Calculated properties

Within r²SCAN+U, BiCrNbO6 in Cmm2 is found to have a calculated smallest direct band-gap energy Eg,dir of 0.54 eV and a calculated fundamental gap including spin–orbit effects of 0.29 eV.
Within HSE06, Cs3Tb2YTe6 in C2/m (remark: 4f levels left out) is found to have a calculated smallest direct band-gap energy Eg,dir of 2.54 eV, a calculated fundamental gap including spin–orbit effects of 1.60 eV and a calculated smallest direct gap including spin–orbit coupling (SOC) of 2.41 eV.
Within HSE06, Ca3AlN3 in P63/m is found to have a calculated smallest direct band-gap energy Eg,dir of 1.78 eV and a calculated fundamental gap including spin–orbit effects of 1.76 eV.
Cu2FeSiS4 in I-42m was studied in HSE06, where its calculated smallest direct band-gap energy Eg,dir equals 2.63 eV.